## α-BiFeO3
a learned potential, harmonic, at constant volume, without any electrons' part, on a structure that the potential relaxed and DFT didn't results
harmonic heat capacity at 298 K by a learned potential: 101.5 J/(mol K)

## tetragonal F4K2Ni in I4/mmm
r2SCAN+U results
isochoric heat capacity (50 K): 35.7 J/(mol K)
isochoric heat capacity (100 K): 91.0 J/(mol K)
isochoric heat capacity (200 K): 140.0 J/(mol K)
isochoric heat capacity (298 K): 156.8 J/(mol K)
isochoric heat capacity (600 K): 169.4 J/(mol K)
isochoric heat capacity (1000 K): 172.9 J/(mol K)

## LaZn11Ga in C2/m
r2SCAN results
energy above hull: 57 meV/atom
cohesive energy: 1.97 eV/atom
states at Fermi level: 0.23 per eV per atom
unenhanced Sommerfeld coefficient: 7.0 mJ/(mol K²)
density: 7.45 g/cm³

## hexagonal B4CoNb in P6/mmm
r2SCAN results
energy above hull: 123 meV/atom
cohesive energy: 6.37 eV/atom
states at Fermi level: 0.22 per eV per atom
unenhanced Sommerfeld coefficient: 3.06 mJ/(mol K²)
density: 6.63 g/cm³

## LaPtInGa2 in P4/nmm
r2SCAN results
energy above hull: 0.0 meV/atom
cohesive energy: 4.41 eV/atom
states at Fermi level: 0.38 per eV per atom
unenhanced Sommerfeld coefficient: 4.55 mJ/(mol K²)
density: 9.06 g/cm³
formation energy with spin-orbit coupling: -0.870 eV/atom

## tetragonal AlIn4La5 in P4/mmm
r2SCAN results
energy above hull: 34 meV/atom
cohesive energy: 3.87 eV/atom
states at Fermi level: 0.40 per eV per atom
unenhanced Sommerfeld coefficient: 9.4 mJ/(mol K²)
density: 6.47 g/cm³

## orthorhombic NiRh2Se2 in Ibam
r2SCAN results
energy above hull: 72 meV/atom
cohesive energy: 4.39 eV/atom
states at Fermi level: 0.39 per eV per atom
unenhanced Sommerfeld coefficient: 4.55 mJ/(mol K²)
density: 9.32 g/cm³

## tetragonal NbNi2 in I4/mmm, (001) surface, 3.9 Å thick
PBEsol+DMFT results
electronic heat capacity coefficient γ: 11.499 mJ/(mol K²)